Simulation summary

Hg2Zn2STe3 in Cm, (010) surface, 4.3 Å film by HSE12 => surface electron affinity 3.11 eV
Sr2P4O12·6H2O in P-1, p-type conduction by HSE06 with spin–orbit coupling (remark: The holes are so heavy that they may hop rather than move in bands, which the calculation assumes) => (S²σ/τ)_max at room temperature 3.7 ×10¹⁰ W/(m K² s), (S²σ/τ)_max at T = 600 K 4.2 ×10¹⁰ W/(m K² s), (S²σ/τ)_max at T = 900 K 4.3 ×10¹⁰ W/(m K² s)
Mn4O7 in P-1 by HSE06 hybrid DFT => calculated smallest direct band-gap energy Eg,dir 2.39 eV
SrAu2SnS4 in I222 by HSE06 with spin–orbit coupling => 900 K conductivity-to-relaxation-time ratio (undoped) 0.00035 ×10¹⁸ per Ω m s
BiIrS in P213 by r²SCAN's bands fitted to HSE06's (with spin-orbit coupling) => E_CBM − E_VBM of the bands used (HSE06+SOC) 1.23 eV
wurtzite zinc(II) oxide, boron-for-zinc substitution, at the defect's most favorable μ limit by r²SCAN with HSE06 band edges (remark: further charges may be stable) => E_form at the VBM (q = +1) -1.51 eV, E_form at the VBM (q = 0) 0.98 eV
Sc4AsTeSe3 in P1, ordered variant in P1 by HISS => calculated band gap Eg 0.00 eV
Cd2HgZnS4 in Pmm2 by r²SCAN0+SOC => calculated band gap Eg 2.67 eV
Ta2WMo2O14 in Pmn2_1 by HSE06 hybrid DFT => calculated band gap Eg 2.84 eV
ZnGa3ON3 in P1 by r2SCAN meta-GGA => average Bader charge of Zn 1.16 e, average Bader charge of Ga 1.69 e, average Bader charge of O -1.33 e, average Bader charge of N -1.64 e
Mg6Bi3Sb in Cmc2_1 by HSE06 hybrid DFT => calculated smallest direct band-gap energy Eg,dir 0.81 eV, calculated SOC-corrected band gap 0.33 eV, calculated smallest direct gap including spin–orbit coupling (SOC) 0.33 eV
CsKRb2Li4Te4 in I4mm by DFT (PBEsol) => frequency of the lowest Γ-point optical mode (negative values denote imaginary frequencies) 53.33 1/cm, average high-frequency dielectric constant 4.670, polarization-averaged long-wavelength refractive index 2.161, birefringence n∥ − n⊥ relative to the optic axis -0.088